Simulation summary

Q: What does r2SCAN+rVV10 and r2SCAN give for C10H14CdN4O4 [P-1]?
A: The average LO phonon energy is 35 meV.

Task: estimate the r2SCAN+rVV10 result for Pna21 ZnGeN2(010) on Cm InGa3N4(010) [wurtzite (11-20)].
Answer: work per unit area to separate the interface into two free surfaces 3.75 J m-2, minimum interfacial distance 1.88 Å and interface dipole Δ 0.38 eV

Experimentally, Cu3SbTe4 (phase not stated) has a thermal conductivity of 5 W/(m K) (300 K).
Q: What does PBEsol give for Cu3SbTe4 [I-42m] (remark: metallic, and in good metals electrons carry most of the heat; the lattice part leaves out scattering by electrons, so may be too high)?
A: The frequency of the lowest Γ-point optical mode (negative values denote imaginary frequencies) is 49.23 cm^-1, the κl,avg (300 K) is 5.011 W m-1 K-1, the 300 K lattice thermal conductivity (LTC) transverse to the c axis is 5.174 W m-1 K-1, the κL along the c axis at 300 K is 4.684 W m-1 K-1 and the direction-averaged lattice contribution to the thermal conductivity at 300 K with every element isotopically pure is 5.073 W m-1 K-1.

Task: estimate the r2SCAN+rVV10 result for Al2GeTe [I-42d].
Answer: convex hull distance ΔE_hull 0.0 meV/atom, E_coh per atom 3.76 eV per atom, mass density 3.98 g/cc and formation energy with SOC -0.244 eV per atom

Task: estimate the r2SCAN+rVV10 with HSE06 band edges result for N on the Te site in Sb2TeSe2 [R3m] (Δμ at the growth limit of lowest defect ΔHf).
Answer: E_form (EF at midgap) 2.52 eV

Q: What does r2SCAN give for Sn3Au2La [C2/m]?
A: The ρλ figure of merit along the worst transport axis is 43.1 ×10⁻¹⁶ Ω m².

Task: estimate the PET-OMat-S (machine-learned potential) result for Sr4GeSI2 [P2/m].
Answer: frequency of the lowest Γ-point optical mode (negative values denote imaginary frequencies) 46.81 cm^-1

Q: What does r2SCAN+rVV10 give for amorphous Si–As–Te–Se (24 at.% Si, 30 at.% As, 26 at.% Te and 20 at.% Se) (remark: a learned potential made the glass; this method failed its lab check; its conductivities tend to be low)?
A: The κAF(100 K) is 0.116 W m-1 K-1, the κAF(150 K) is 0.123 W m-1 K-1, the κAF(200 K) is 0.127 W m-1 K-1, the κAF(250 K) is 0.129 W m-1 K-1, the κAF(400 K) is 0.131 W m-1 K-1 and the κAF(500 K) is 0.132 W m-1 K-1.

Q: What does HSE06 give for NiCuAg8 [Cmmm] (+1.5% isotropic strain within the (001) plane)?
A: The mean density of states in a window of roughly ±0.2 eV centred on EF is 0.238 states/eV per atom, the energy difference ΔE with respect to the unstrained lattice is 2.057 meV/atom and the mean in-plane normal stress in the tension-positive convention is 1.274 GPa.

Task: estimate the r2SCAN+rVV10 result for ZnLa2Se [Cmcm].
Answer: shortest Zn–Zn bond length 2.79 Å and dNN(La–Se) 3.02 Å

Q: What does r2SCAN give for a vacant O site adjacent to a vacant Si site in hafnon (hafnium(IV) silicate) (remark: v_O–v_Si can rearrange into a lower defect; v_Si(-4) may not be converged; v_Si can rearrange into a lower defect)?
A: The binding energy for Va_{O}⁺² + Va_{Si}⁻⁴ -> (Va_{O}-Va_{Si})⁻² (> 0 is attractive) is 5.93 eV and the binding energy for Va_{O}⁺¹ + Va_{Si}⁻⁴ -> (Va_{O}-Va_{Si})⁻³ (> 0 is attractive) is 3.37 eV.

Q: What does LDA give for B4N2PAs [Pmm2]?
A: The mean atomic volume is 8.9 Å^3/atom.